Simulation summary

crystal & symmetry & theory & unit-cell volume (hexagonal axes) [Å³] & number of formula units Z & volume per atom [Å³] \\
\hline
In2AlGaO6 & R3 & SevenNet-0 (machine-learned potential) & 331.9 & 3 & 11.06 \\